Formula & System & Theory & net spin moment at charge +2 [μB] & net spin moment at charge -2 [μB] \\
\hline
beta-silicon nitride & O$_{\mathrm{N}}$-H$_{\mathrm{i}}$ associate & HSE & 0 & 0 \\